Computed values

triclinic NaSr2InI2Br4 (P1, no. 1) (at 1 gigapascals) was studied in PBEsol, where its static permittivity equals 9.
P-type carriers in orthorhombic K2PdAs2 (Cmcm, no. 63) was studied in HSE06 + spin-orbit coupling, where its highest power factor over relaxation time (300 K) equals 32 ×10¹⁰ W/(m K² s), its highest power factor over relaxation time (600 K) equals 54 ×10¹⁰ W/(m K² s) and its highest power factor over relaxation time (900 K) equals 65 ×10¹⁰ W/(m K² s).
Cr (100) (Im-3m) on a MoP (10-10) (P-6m2) substrate was studied in r2SCAN+rVV10, where its work of separation equals 3.49 J/m², its shortest distance across equals 2.26 Å and its contact potential equals -1.58 eV.
tetragonal AuAlTe2 (I-42d, no. 122) was studied in SOGGA, where its lowest optical phonon at the zone centre (negative if imaginary) equals 22.25 cm⁻¹.
Within optPBE-vdW, Ca3CoO (Pm-3m) (spins parallel) is found to have a volume of 21 Å³ per atom.
Within r²SCAN, Nb5W5Mo2 (C2/m) is found to have a states at Fermi level with spin-orbit coupling of 0.50 per eV per atom.
Within r2SCAN+rVV10 with HSE06 band edges, a Sb atom occupying a Sn lattice site in orthorhombic SnO (Pmn21, no. 31) (under the most favorable growth conditions for the defect) (remark: further charges may be stable) is found to have a formation energy with Fermi level in mid gap of 0.80 eV.
rhombohedral La2Ni5Cu12 (R-3m, no. 166) was studied in r²SCAN, where its magnetisation equals 0.041 T and its spin polarisation at Fermi level equals -10 %.
Within SOGGA, Ta3Zr3VBi2 (P-62m) is found to have an energy of formation of -0.1 eV per atom.
Within r²SCAN, CaY2Ag3 (P4/mmm) is found to have an elastic constant (C11) of 88.2 GPa, an elastic constant (C12) of 41.7 GPa, an elastic constant (C13) of 43.6 GPa, an elastic constant (C33) of 86.8 GPa, an elastic constant (C44) of 26.5 GPa and an elastic constant (C66) of 32.0 GPa.
orthorhombic AcMg2Pt (Cmcm, no. 63) was studied in r²SCAN, where its unscreened plasma energy of free electrons equals 3.42 eV, its least unscreened plasma energy over polarisations equals 2.35 eV, its lowest plasmon equals 10.06 eV, its plasmonic quality −ε1/ε2 at 633 nm equals 0.15, its sunlight absorbed by an opaque piece equals 39 % and its daylight through a 10 nm film equals 23 %.
Within r²SCAN, tetragonal CaTiPb2O6 (P4mm, no. 99) ((001) biaxial strain, ε = +0.75%) is found to have a lattice constant a of 3.935 Å, a lattice constant c of 9.068 Å, a density of 7.077 g/cm³, a mean distance to the nearest neighbour of 2.075 Å, a shortest distance from Ti to its first shell of neighbours of 1.734 Å and a longest distance from Ti to its first shell of neighbours of 1.734 Å.
Within r2SCAN+rVV10, rhombohedral Li2NbBr6 (R-3, no. 148) is found to have a mean electron mass of 2.50 electron masses.
rhombohedral NiRh3B3 (R-3, no. 148) was studied in r²SCAN, where its states at the Fermi level per eV per atom of its element (Ni 3d) equals 0.26, its states at the Fermi level per eV per atom of its element (Rh 4d) equals 0.44 and its states at the Fermi level per eV per atom of its element (B 2p) equals 0.13.
La2YScO6 (P-6m2) (-1% uniaxial strain along [0001]) was studied in r²SCAN, where its volume equals 20 Å³ per atom.
Within r²SCAN, orthorhombic Y3Zn4Ga4 (Immm, no. 71) is found to have an interband ε2 (3 eV) of 20 and an interband ε2 (5 eV) of 7.9.
monoclinic PaRuIn (C2/m, no. 12) was studied in r²SCAN, where its electrons per atom (filled shells, Pa 6d) equals 3.0, its band centre from the Fermi level (filled shells, Pa 6d) equals -2.89 eV, its electrons per atom (filled shells, Pa 5f) equals 1.7, its band centre from the Fermi level (filled shells, Pa 5f) equals -1.89 eV, its electrons per atom (filled shells, Ru 4d) equals 7.1 and its band centre from the Fermi level (filled shells, Ru 4d) equals -3.00 eV.
Within r²SCAN, trigonal W2Zn9Ga3 (P-3m1, no. 164) is found to have a permittivity at 633 nm (ε1) of 9.4 and a permittivity at 633 nm (ε2) of 11.
Within r²SCAN, NiSi4P4 (P1) is found to have a permittivity at 633 nm (ε1) of 19 and a permittivity at 633 nm (ε2) of 9.2.
Within PBEsol, a Re atom occupying a Cu lattice site in 3R-CuCNS (1 out of 8) (remark: doubtful) is found to have a computed widest gap near the Fermi level of 0.814 eV. When CuCNS (β, R3m) is measured, the optical gap is 3.6 eV (p-type, absorption edge at 345 nm, diffuse reflectance).
Within r²SCAN, orthorhombic Sc6HfIn5 (Immm, no. 71) is found to have a states at Fermi level with spin-orbit coupling of 0.70 per eV per atom.
monoclinic Na3CeU2N6 (C2/m, no. 12) was studied in HSE06, where its computed least direct gap equals 2.46 eV.
rock-salt InP (Fm-3m) (+1% biaxial strain in the (110) plane, other dimensions held) was studied in GFN1-xTB (tight binding), where its lowest optical phonon at the zone centre (negative if imaginary) equals 217.6 cm⁻¹.
In5Sb3S3 (Pmm2) was studied in BSE on r2SCAN, where its linear dichroism of the S K edge equals 0.29 Mb and its depth of the S K edge's first peak under the conduction band by the Bethe-Salpeter equation equals -0.8 eV.